First-principles data

| Compound | Space group | Method | Result |
|---|---|---|---|
| ZnCoSnF<sub>6</sub> | P312 | r2SCAN+U | elastic constant (C11) 119 GPa; elastic constant (C12) 73.3 GPa; elastic constant (C13) 64.1 GPa; elastic constant (C33) 78.1 GPa; elastic constant (C44) 31.2 GPa; elastic constant (C15) 9.9 GPa |
| Ag solute in Cu at 500 K | - | r2SCAN | free energy of segregation to grain boundaries -0.379 eV; segregation energy at the deepest site -0.613 eV; volume added per dissolved atom 6.21 Å³ |